Computed values

Task: estimate the r2SCAN+SOC result for AgRb2GaF6 (P-3m1).
Answer: unit-cell volume (Z = 1) 187.9 Å³

Q: What does BEEF-vdW give for H2Hg2O3 (P-3m1)?
A: The conventional cell volume is 93.31 Å³ and the number of formula units Z is 1.

Task: estimate the r2SCAN result for CrMnSbO6 (P-42_1m, tetragonal).
Answer: cell volume V (18 atoms) 184.7 Å³

Task: estimate the r2SCAN+rVV10 result for Zr2MgI6 (P-3m1, trigonal).
Answer: cell volume 285.6 Å³, number of atoms in the cell 9 and volume per atom 31.73 Å³

Q: What does PBEsol give for NbZr3Pb2Ba2O12 (I4mm, tetragonal)?
A: The unit cell volume (40 atoms) is 566.8 Å³.

Task: estimate the r2SCAN result for Sn3Pd12As (P4/mmm, tetragonal).
Answer: conventional cell volume (Z = 1) 252.6 Å³

Q: What does PBEsol give for ordered In0.4Al0.2Ga0.4P0.8As0.2 (Cm, monoclinic)?
A: The cell volume V is 452.4 Å³ and the number of atoms in the cell is 20.

Q: What does r2SCAN give for V4AcGd3O16 (C222, orthorhombic)?
A: The conventional cell volume is 690.2 Å³ and the number of atoms in the cell is 48.

Q: What does r2SCAN+U give for Tl2CrBr4 (Cmce)?
A: The unit-cell volume is 919.8 Å³ and the number of atoms in the cell is 28.

Q: What does r2SCAN give for AuPd3 (Cmmm, orthorhombic)?
A: The cell volume V is 124.5 Å³ and the number of atoms in the cell is 8.

Task: estimate the PBE result for brookite (titanium dioxide).
Answer: conventional cell volume (24 atoms) 263.5 Å³

Q: What does r2SCAN give for Sn2GeN4 (Fd-3m, cubic)?
A: The unit cell volume (56 atoms) is 673.1 Å³ and the volume per atom is 12.02 Å³.

Q: What does r2SCAN give for Al3Os2ReGe2 (P4mm, tetragonal)?
A: The volume of the unit cell (8 atoms) is 111.6 Å³.

Task: estimate the PBE result for CeHfGeH (P4/nmm).
Answer: unit cell volume 145.0 Å³ and number of formula units Z 2

Q: What does PBE+D3(BJ) give for romarchite (tin monoxide)?
A: The cell volume V is 69.90 Å³, the number of atoms in the cell is 4 and the volume per atom is 17.48 Å³.

Q: What does r2SCAN+rVV10 give for Ag3KBr6 (Cmmm, orthorhombic)?
A: The volume of the unit cell is 583.4 Å³ and the number of formula units Z is 2.